DFT results

Compound  Symmetry  Theory  Result
AlMo4Te4Se4  F-43m  DFT-r2SCAN  average net Bader charge per Al atom 2.02 e; average net Bader charge per Mo atom 0.93 e; average net Bader charge per Te atom -0.84 e; average net Bader charge per Se atom -0.59 e
P4O9  R-3c  r2SCAN+rVV10  in-plane (ab) electron effective mass 4.3 m₀; electron mass parallel to the c-axis 4.2 m₀